First-principles data

DFT-PBEsol run on YSc5N6 in C2/m finished: conventional cell volume (Z = 2) = 280.6 Å³
DFT-PBEsol run on BeS in P42/mnm finished: conventional cell volume = 118.6 Å³, number of atoms in the cell = 8, volume per atom = 14.82 Å³
DFT-PBEsol run on Hg2Cd2SSe2Te in Amm2 finished: conventional cell volume = 463.9 Å³, number of formula units Z = 2
DFT (r2SCAN) run on Zn2PbN2 in P-3m1 finished: conventional cell volume (5 atoms) = 69.33 Å³